Simulation summary

With r2SCAN meta-GGA, we obtain for GaNbF6 (space group P312, no. 149) a largest electrons' part of the Pockels coefficient of 1.30 pm/V.